DFT results

r2SCAN predicts that SrCa₃F₈ in Pm3̄m (at 600 K) has a 50% thermal conductivity accumulation frequency at 100 nm grain size of 93 cm^-1 and a 90% thermal conductivity accumulation frequency at 100 nm grain size of 263 cm^-1.
r2SCAN predicts that Lu₃BiO₃ in C2/m (at 300 K) has a 50% thermal conductivity accumulation frequency at 100 nm grain size of 67 cm^-1 and a 90% thermal conductivity accumulation frequency at 100 nm grain size of 229 cm^-1.
r2SCAN gives cadmium metaphosphate in C2/c (at 300 K) a 50% thermal conductivity accumulation frequency at 100 nm grain size of 41 cm^-1.
r2SCAN predicts that Er₃O₂F₅ in Pnma (at 600 K) has a 50% thermal conductivity accumulation frequency at 100 nm grain size of 60 cm^-1 and a 90% thermal conductivity accumulation frequency at 100 nm grain size of 206 cm^-1.
r2SCAN+U predicts that NaVF₄ in P2₁/c (at 300 K) has a 50% thermal conductivity accumulation frequency at 100 nm grain size of 68 cm^-1 and a 90% thermal conductivity accumulation frequency at 100 nm grain size of 388 cm^-1.
r2SCAN predicts that Ba₂Mg₃H₁₀ in C2/m (at 300 K) has a 50% thermal conductivity accumulation frequency at 100 nm grain size of 56 cm^-1 and a 90% thermal conductivity accumulation frequency at 100 nm grain size of 271 cm^-1.
r2SCAN predicts that VFeRuAl in F4̄3m (at 600 K) has a 50% thermal conductivity accumulation frequency at 100 nm grain size of 157 cm^-1 and a 90% thermal conductivity accumulation frequency at 100 nm grain size of 286 cm^-1.
r2SCAN predicts that delta′-SrSiO3 in P21/c (at 600 K) has a 50% thermal conductivity accumulation frequency at 100 nm grain size of 58 cm^-1 and a 90% thermal conductivity accumulation frequency at 100 nm grain size of 280 cm^-1.
r2SCAN gives GaAl₄P₅ in Imm2 (at 300 K) a 50% thermal conductivity accumulation frequency at 100 nm grain size of 129 cm^-1 and a 90% thermal conductivity accumulation frequency at 100 nm grain size of 234 cm^-1.
r2SCAN predicts that TiRuIrAl in F4̄3m (at 300 K) has a 50% thermal conductivity accumulation frequency at 100 nm grain size of 113 cm^-1 and a 90% thermal conductivity accumulation frequency at 100 nm grain size of 290 cm^-1.
r2SCAN predicts that AgGa3As2Se2 in P-4m2 (at 600 K) has a 50% thermal conductivity accumulation frequency at 100 nm grain size of 74 cm^-1 and a 90% thermal conductivity accumulation frequency at 100 nm grain size of 181 cm^-1.
r2SCAN+rVV10 gives Ac₂SiI₂ in R3̄m (at 300 K) a 50% thermal conductivity accumulation frequency at 100 nm grain size of 40 cm^-1 and a 90% thermal conductivity accumulation frequency at 100 nm grain size of 98 cm^-1.
r2SCAN+rVV10 predicts that Ca₅Te₄Se in Immm (at 600 K) has a 50% thermal conductivity accumulation frequency at 100 nm grain size of 61 cm^-1 and a 90% thermal conductivity accumulation frequency at 100 nm grain size of 94 cm^-1.
r2SCAN gives BaAg2Hg2O4 in P4/nbm (at 300 K) a 50% thermal conductivity accumulation frequency at 100 nm grain size of 36 cm^-1 and a 90% thermal conductivity accumulation frequency at 100 nm grain size of 203 cm^-1.
r2SCAN+rVV10 gives Zn₂TeSe in R3m (at 600 K) a 50% thermal conductivity accumulation frequency at 100 nm grain size of 51 cm^-1 and a 90% thermal conductivity accumulation frequency at 100 nm grain size of 97 cm^-1.
r2SCAN gives dolomite (calcium magnesium carbonate) (at 300 K) a 50% thermal conductivity accumulation frequency at 100 nm grain size of 112 cm^-1 and a 90% thermal conductivity accumulation frequency at 100 nm grain size of 235 cm^-1.
r2SCAN predicts that Sr2Ni2ZrS5 in C2/m (at 300 K) has a 50% thermal conductivity accumulation frequency at 100 nm grain size of 61 cm^-1 and a 90% thermal conductivity accumulation frequency at 100 nm grain size of 124 cm^-1.
r2SCAN gives indium phosphate in I4₁/amd (at 600 K) a 50% thermal conductivity accumulation frequency at 100 nm grain size of 100 cm^-1 and a 90% thermal conductivity accumulation frequency at 100 nm grain size of 356 cm^-1.
r2SCAN+U predicts that MnP2O6 in C2/c (at 300 K) has a 50% thermal conductivity accumulation frequency at 100 nm grain size of 115 cm^-1 and a 90% thermal conductivity accumulation frequency at 100 nm grain size of 514 cm^-1.
r2SCAN gives STAS (Sr₃Al₃TaSi₂O₁₄) (at 300 K) a 50% thermal conductivity accumulation frequency at 100 nm grain size of 71 cm^-1 and a 90% thermal conductivity accumulation frequency at 100 nm grain size of 345 cm^-1.
r2SCAN predicts that AgPtIrO₆ in P3̄1c (at 300 K) has a 50% thermal conductivity accumulation frequency at 100 nm grain size of 72 cm^-1 and a 90% thermal conductivity accumulation frequency at 100 nm grain size of 157 cm^-1.
r2SCAN+rVV10 predicts that Al₂SbTe₄ in P4/nnc (at 300 K) has a 50% thermal conductivity accumulation frequency at 100 nm grain size of 34 cm^-1 and a 90% thermal conductivity accumulation frequency at 100 nm grain size of 131 cm^-1.
r2SCAN predicts that chantalite (CaAl₂SiO₄(OH)₄) (at 300 K) has a 50% thermal conductivity accumulation frequency at 100 nm grain size of 112 cm^-1.
r2SCAN gives yttrium oxyorthogermanate in C2/c (at 600 K) a 50% thermal conductivity accumulation frequency at 100 nm grain size of 62 cm^-1 and a 90% thermal conductivity accumulation frequency at 100 nm grain size of 275 cm^-1.
r2SCAN predicts that Sr₃Zn₂P₄ in C2/m (at 600 K) has a 50% thermal conductivity accumulation frequency at 100 nm grain size of 61 cm^-1 and a 90% thermal conductivity accumulation frequency at 100 nm grain size of 145 cm^-1.
r2SCAN gives calcium zinc oxysulfide in P6₃mc (at 300 K) a 50% thermal conductivity accumulation frequency at 100 nm grain size of 97 cm^-1 and a 90% thermal conductivity accumulation frequency at 100 nm grain size of 266 cm^-1.
r2SCAN+rVV10 predicts that Ba₃Sn₂S₇ in P2₁/c (at 300 K) has a 50% thermal conductivity accumulation frequency at 100 nm grain size of 25 cm^-1 and a 90% thermal conductivity accumulation frequency at 100 nm grain size of 96 cm^-1.
r2SCAN+U gives CuNi₂IrO₆ in R3 (at 300 K) a 50% thermal conductivity accumulation frequency at 100 nm grain size of 87 cm^-1 and a 90% thermal conductivity accumulation frequency at 100 nm grain size of 193 cm^-1.
r2SCAN predicts that L12 TiPd3 in Pm-3m (at 600 K) has a 50% thermal conductivity accumulation frequency at 100 nm grain size of 105 cm^-1 and a 90% thermal conductivity accumulation frequency at 100 nm grain size of 173 cm^-1.
r2SCAN+rVV10 gives zinc tin arsenide in R3m (at 300 K) a 50% thermal conductivity accumulation frequency at 100 nm grain size of 58 cm^-1 and a 90% thermal conductivity accumulation frequency at 100 nm grain size of 108 cm^-1.
r2SCAN+rVV10 gives MgGaAlTe₄ in I4̄ (at 600 K) a 50% thermal conductivity accumulation frequency at 100 nm grain size of 37 cm^-1 and a 90% thermal conductivity accumulation frequency at 100 nm grain size of 80 cm^-1.
r2SCAN+U gives AgCrOF₄ in P1̄ (at 300 K) a 50% thermal conductivity accumulation frequency at 100 nm grain size of 71 cm^-1 and a 90% thermal conductivity accumulation frequency at 100 nm grain size of 308 cm^-1.